First-principles data

## Cd$_3$Mg$_3$S$_4$Se$_2$ [P3m1]
SevenNet-0 (machine-learned potential) results
compression modulus: 49 GPa

## hcp Cd [P6$_3$/mmc]
PBE results
compression modulus: 51 GPa
lab value: bulk modulus = 46.7 GPa (hcp)

## NiAgCu2 [I4/mmm]
r²SCAN results
compression modulus: 157 GPa

## HfGe$_2$ (hafnium germanide) [Cmcm]
PBE results
compression modulus: 112 GPa

## AuTa intermetallic [P4/mmm]
PBEsol results
compression modulus: 220 GPa

## K$_2$PdC$_2$ (potassium palladium carbide) [P-3m1]
PBEsol results
compression modulus: 38 GPa

## WGe$_2$Ru [Fm-3m]
PBEsol results
compression modulus: 226 GPa

## AgCuAl$_3$ intermetallic [P3m1]
PBEsol results
compression modulus: 101 GPa